| crystal | symmetry | experiment | functional | remark | ΔEf [eV atom⁻¹] |
|---|---|---|---|---|---|
| RaTiO3 | Pbcm, orthorhombic | - | HSE06 hybrid DFT | - | -3.08 |
| KLi2VTe4 | I-42m | - | r²SCAN+rVV10 | - | -0.73 |
| MoO3 | Pc, monoclinic | MoO3 (Pnma): formation enthalpy -770 kJ/mol (298 K) | r2SCAN meta-GGA | - | -2.05 |
| C13H16O3 | P21, monoclinic | - | r²SCAN+rVV10 | - | -0.26 |
| FeCo2 | P4/mmm, tetragonal | - | r2SCAN meta-GGA | - | -0.14 |
| Y2Au3Al4Sn | P-4m2, tetragonal | - | r2SCAN meta-GGA | - | -0.68 |
| Sc8Si3AsTe4 | R-3m, rhombohedral | - | r2SCAN meta-GGA | - | -1.20 |
| Cs2CoF5 | P4/mmm, tetragonal | - | MS1 | doubtful: it includes the strain energy of another functional's geometry | -2.41 |
| L21 Ni2NbAl | - | - | vdW-DF3-opt2 | - | -0.45 |
| SrHfCu4Al2 | P-6m2, hexagonal | - | DFT (PBEsol) | - | -0.22 |
| Ba3ZnGa | Cmcm, orthorhombic | - | r²SCAN+rVV10 | - | -0.26 |
| Ba8Sb3AsI4 | R-3m, rhombohedral | - | r²SCAN+rVV10 | - | -1.69 |
| Lu2AsTe | R-3m, rhombohedral | - | HSE06 hybrid DFT | - | -1.57 |
| Ru3Rh | Pmm2, orthorhombic | - | MACE-MPA-0 (machine-learned potential) | - | 0.01 |
| Sc11Cu4Zn9 | Cmmm, orthorhombic | - | r2SCAN meta-GGA | - | -0.35 |
| Ti5Sb | Cmmm, orthorhombic | - | r2SCAN meta-GGA | - | -0.27 |